TaNiCu₄ [F4̄3m] by r2SCAN meta-GGA => conventional cell volume (Z = 4) 294.7 Å³
K₂SrO₂ [P3̄m1] by DFT (PBEsol) (remark: doubtful) => cell volume (5 atoms) 111.6 Å³, volume per atom 22.33 Å³
Sr₈SiTe₅Br₂ [I4/mmm] by r2SCAN+rVV10 => volume of the unit cell 1138 Å³, number of formula units Z 2, volume per atom 35.57 Å³
TlScSe₂ [R3̄m] by r2SCAN+rVV10 => cell volume (hexagonal axes) 307.7 Å³, number of formula units Z 3
zinc-blende boron monophosphide by MACE-MPA-0 (machine-learned potential) => unit cell volume 92.87 Å³, number of atoms in the cell 8, volume per atom 11.61 Å³
PdCuAl₂ [P4/mmm] by HSE06 hybrid DFT => unit cell volume (Z = 1) 54.91 Å³, volume per atom 13.73 Å³
NiIr₂Cu₂₁ [P2/m] by PET-OMat-S (machine-learned potential) => cell volume V 289.2 Å³, number of formula units Z 1
LiAgHgSnS₃Te [P1] by PET-OMat-S (machine-learned potential) => unit cell volume (Z = 1) 211.8 Å³, volume per atom 26.47 Å³
Au₃Ag₂ [P4/mmm] by DFT (PBEsol) => conventional cell volume (10 atoms) 169.2 Å³
Pb2InTaO6 [P4/mmm] by r2SCAN meta-GGA => unit-cell volume (10 atoms) 138.8 Å³
AuAg₈ [I4/mmm] by PET-MAD-S 1.6 (machine-learned potential) => conventional cell volume (18 atoms) 314.8 Å³
V₄Ru₆ZnIn [I4/mmm] by HSE06 hybrid DFT => unit cell volume 331.0 Å³, number of formula units Z 2, volume per atom 13.79 Å³
In₂Ga₃P₃S₃ [Pmm2] by DFT (PBEsol) => unit cell volume (Z = 1) 250.8 Å³
WAs [P4/nmm] by DFT (PBEsol) => cell volume 61.81 Å³, number of atoms in the cell 4
ThRu2SiC [Cmcm] by r2SCAN meta-GGA => unit cell volume (20 atoms) 316.0 Å³
GaYN2 [Cm] by DFT-LDA => unit cell volume 332.6 Å³, number of formula units Z 6
TiBAsO₆ [P1̄] by HSE06 hybrid DFT => cell volume V (Z = 2) 197.3 Å³
WNiCu₂ [P4mm] by r2SCAN+rVV10 => unit cell volume 48.74 Å³, number of formula units Z 1
Hf6ReW2Pt3 [Cmmm] by r2SCAN meta-GGA => conventional cell volume 430.7 Å³, number of atoms in the cell 24
BiSc₂AlTe₅ [P2₁/m] by r2SCAN+rVV10 => unit cell volume 1185 Å³, number of atoms in the cell 36, volume per atom 32.91 Å³
Pu₃Sn [P4mm] by PET-OMat-S (machine-learned potential) (remark: doubtful) => unit-cell volume 97.24 Å³, number of formula units Z 1
MgIn₂SiO₆ [R3̄] by r2SCAN+rVV10 => volume of the conventional unit cell (hexagonal axes, Z = 3) 303.2 Å³, volume per atom 10.11 Å³
CdMnSeTe [R3̄m] by PET-OMat-S (machine-learned potential) (remark: doubtful: it relaxed to a cell whose proportions differ from the given one's by over 8%) => cell volume V (hexagonal axes) 579.0 Å³, number of atoms in the cell 24
β-gallium monoselenide [P6₃/mmc] by PBE+D3(BJ) => volume of the unit cell 197.3 Å³, number of formula units Z 4
ZrAuAl [P-6m2] by r2SCAN meta-GGA => conventional cell volume (Z = 2) 112.1 Å³
Cu₃IrCd₈ [Pm3̄m] by PET-OMat-S (machine-learned potential) => conventional cell volume (Z = 1) 255.7 Å³
BZrN2Cl [I-4m2] by r2SCAN meta-GGA => volume of the unit cell (10 atoms) 137.8 Å³, volume per atom 13.78 Å³
Li2TeI6 [P-31m] by HSE06+D3 => volume of the unit cell (Z = 1) 325.6 Å³, volume per atom 36.17 Å³
Co₄Ag₃ [R3̄m] by SevenNet-l3i5 (machine-learned potential) => conventional cell volume (hexagonal axes) 294.1 Å³, number of atoms in the cell 21
K₄Ta₃NbO₁₂ [Im3̄m] by r2SCAN meta-GGA => unit cell volume 510.5 Å³, number of formula units Z 2
YCuSeS [P3m1] by r2SCAN meta-GGA => cell volume V (Z = 1) 87.20 Å³, volume per atom 21.80 Å³
CrRu3Al2 [Cmmm] by r2SCAN meta-GGA => volume of the conventional unit cell (Z = 4) 314.6 Å³